Simulation summary

r2SCAN+rVV10 run on film of WSi2(001) on Lu2O3(100) (remark: this method failed a lab check: work of separation) finished: separation work = 1.62 J/m²
r2SCAN+rVV10 run on Au(111) on a MoN-terminated MoN(11−20) substrate finished: ideal work of separation (W_sep) = 2.28 J/m², work of adhesion (limited to the metal's work of cohesion) = 2.28 J/m², contact angle = 30 °, film–substrate separation = 2.42 Å
r2SCAN+rVV10 run on film of hexagonal MoS2(0001) on rhombohedral Ga2O3(0001) finished: separation work = 0.44 J/m², closest atomic contact across the interface = 2.68 Å, interface dipole = -0.59 eV
r2SCAN+rVV10 run on Ag(001) on a BP(110) substrate (remark: this method failed its lab check) finished: ideal work of separation (W_sep) = 1.51 J/m², work of adhesion (limited to the metal's work of cohesion) = 1.51 J/m², contact angle = 80 °